DFT results

Task: estimate the r²SCAN result for cubic Ir$_{7}$Co (Fm$\bar{3}$m, No. 225).
Answer: energy of formation 0.00 eV per atom

Task: estimate the r²SCAN result for V3Ni (Pm-3n).
Answer: mean Bader charge (V) 0.51 e and mean Bader charge (Ni) -1.52 e